Calculations on Mo1 Nb1 Pt6 [P4/mmm, #123] with r2SCAN+rVV10 yield a formation energy from the elements of -0.50 eV per atom.
Calculations on TaO2(110) [P42/mnm] deposited on TiC(100) [Fm-3m] with r2SCAN+rVV10 yield an interfacial work of separation of 1.16 J/m2, a minimum interfacial distance of 2.04 Å and a Φ(TaO2) − Φ(TiC) of 0.276 eV.
With DFT-HSE06, we obtain for Ag4 Bi1 Sn1 [P4/mmm, #123] a calculated VBM–CBM gap of 0.00 eV.
With derived from HSE06 and from an estimate of the branch point (r2SCAN), we obtain for TlInO2(OH)2 [Pm] a shifted branch-point energy relative to the conduction band minimum of 1.000 eV.
Calculations on In3 Ni1 Pt2 Sc3 [P-62m, #189] with DFT-r2SCAN yield an electron-phonon interaction constant λel-ph of 0.55, a proportion of the total e-ph coupling strength λ carried by the three lowest-lying branches of 27 %, a Tc of 1.4 K, a superconducting Tc from anisotropic theory of 1.7 K, a McMillan Tc of 1.7 K and a Tc^AD of 1.7 K.
With DFT-r2SCAN, we obtain for Sr2Pd15Bi2 [R-3m] an ωp of 2.13 eV, a root-mean-square Fermi velocity of 1.80 ×10⁵ m/s, a ρλ of 22.7 ×10⁻¹⁶ Ω m², an ωp,min of 2.04 eV, a largest principal value of ωp of 2.31 eV and a resistivity–mean free path product along the best axis of 20.4 ×10⁻¹⁶ Ω m².
Calculations on a Co(0001) coating on brookite-type TiO2(001) with r2SCAN+rVV10 (remark: this method failed a lab check: a work of adhesion's change between two substrates) yield an interfacial work of separation of 1.37 J/m2, a work of adhesion (capped at twice the metal surface energy) of 1.37 J/m2 and a Young contact angle θY of 118 deg.
Calculations on Br6 Cs1 Sn1 Ti1 [C2, #5] with DFT-HSE06 yield a calculated VBM–CBM gap of 2.51 eV.
With DFT-r2SCAN, we obtain for laffittite (AgHgAsS3) an electron mass 7° off the [10−1] direction of 0.40 m_0, a conduction-band effective mass along b of 0.60 m_0 and an electron mass 17° off the [101] direction of 1.3 m_0.
With DFT-r2SCAN, we obtain for La2Pd6SbP [Pmmn] a principal component of the electric field gradient at the lanthanum site of 3.98 ×10²¹ V/m², an electric field gradient asymmetry η at the lanthanum nucleus of 0.03, a magnitude of CQ(La) of 19.8 MHz, a maximum lanthanum nuclear quadrupole resonance (NQR) frequency of 4.25 MHz, a principal component of the electric field gradient at the antimony site of -6.32 ×10²¹ V/m² and an electric field gradient asymmetry η at the antimony nucleus of 0.98.
Calculations on Au2 Sr1 [Imma, #74] with DFT-r2SCAN yield a mean on-site interatomic force constant (IFC) for Sr of 58 N/m and a mean on-site interatomic force constant (IFC) for Au of 71 N/m.
With DFT-r2SCAN, we obtain for Ag1 Ca1 Cu1 Ge2 [I-4m2, #119] an interband part of Im ε(ω) at a photon energy of 0.5 eV of 28, an interband part of Im ε(ω) at a photon energy of 0.75 eV of 22, an interband part of Im ε(ω) at a photon energy of 1 eV of 18, an interband part of Im ε(ω) at a photon energy of 1.25 eV of 11, an interband part of Im ε(ω) at a photon energy of 1.5 eV of 9.6 and an interband part of Im ε(ω) at a photon energy of 2 eV of 9.1.
With DFT-r2SCAN, we obtain for SrCrO4 [I41/a] (at 600 K) a median MFP of heat-carrying phonons of 3.4 nm, a median group velocity of heat-carrying phonons of 2.4 km s⁻¹ and a median τph (heat carriers) of 1.4 ps.
Calculations on Rh2 Ru1 Zn1 [P4/mmm, #123] with DFT-r2SCAN yield a real permittivity ε′ at 633 nm of -13 and an optical dielectric constant (imaginary part, 633 nm) of 38.
With r2SCAN+rVV10, we obtain for Al(111) [Fm-3m] deposited on KPrTe2(10-14) [R-3m] a minimum interfacial distance of 2.75 Å and an interface dipole barrier of 0.338 eV.
Calculations on Ti3ZrC3 [Cmcm] with HISS yield a DOS within ~0.4 eV of EF of 0.312 states/eV per atom.